Calculated properties

Compound, Space group, Case, Theory, Remark, Result
Ba2B4Se13, No. 14, -, DFT-HSE06, -, calculated minimum vertical gap between the valence and conduction bands 2.25 eV; calculated electronic band gap E_g with SOC included 2.25 eV
WTa2N3, No. 190, -, DFT-r2SCAN, without LO-TO splitting, top zone-centre optical mode 684 cm-1
Pu3UP4, No. 221, -, DFT-r2SCAN, -, average Bader charge of U 1.71 e; average Bader charge of Pu 1.56 e; average Bader charge of P -1.60 e
Cd2Ba3Sb4, No. 12, -, r2SCAN+rVV10, -, solar energy absorption of an opaque layer 63 %; visible light transmittance of a 10 nm film 29 %; width of the hyperbolic frequency range 0.08 eV; average interband contribution to Im(ε) in the 800–2500 nm range 1.7
Rh3DySi2, No. 191, -, DFT-r2SCAN, -, "abs. cross section per particle volume (small sphere in water, 400–700 nm) 21 μm²/μm³; abs. cross section per particle volume (small sphere in water, 700–1350 nm) 3.7 μm²/μm³"
NiAsO3, P1, -, r2SCAN+U, -, cell volume per atom 12.0 Å3/atom
Al2La2SeS3, No. 8, -, DFT-HSE06, -, mean nearest-neighbour distance of Se 2.421 Å; mean nearest-neighbour distance of S 2.376 Å
Cs3Bi2Br9, P-3m1, "(10-11) surface, ending in half a plane of Br over CsBr", r2SCAN+rVV10, -, "shift of the outer Br atoms toward the vacuum, relative to the slab midplane -0.32 Å"
TiIn, Pnma, -, DFT-r2SCAN, -, mean atoms-in-molecules (AIM) basin volume for Ti 14.1 Å³; mean atoms-in-molecules (AIM) basin volume for In 25.0 Å³
Mg4Ca3Ba, No. 123, -, DFT-r2SCAN, -, V_zz(Ba) 2.06 ×10²¹ V/m²; η_Q(Ba) 0.00; magnitude of the Ba quadrupole coupling constant 11.7 MHz; position of the highest-frequency peak in the barium NQR spectrum 5.87 MHz; V_zz(Mg) 0.24 ×10²¹ V/m²; η_Q(Mg) 0.82
Ca3WO6 (001) [P21/c] covered by NaCl (100) [Fm-3m], -, -, r2SCAN+rVV10 with HSE06 band edges, -, VBO (film − the substrate) -0.901 eV; CBO (film − the substrate) 1.17 eV
Cs2Ga2O(BO3)2, P21/c, -, DFT-r2SCAN, -, splitting of the top two valence bands 0.00 eV
Ba3Mg4Pd4, Immm, -, DFT-r2SCAN, -, calculated band gap 0.00 eV
MgAc2Yb, No. 225, -, DFT-r2SCAN, -, real dielectric function ε_1(633 nm) 2.4; imaginary part of the relative permittivity at 633 nm 21
Co2PbSbO6, No. 146, -, DFT-HSE06, -, calculated band gap 3.57 eV
AgB, R-3m, -, DFT-r2SCAN, -, density of states N(E) averaged over approximately E_F ± 0.2 eV 0.251 states/eV per atom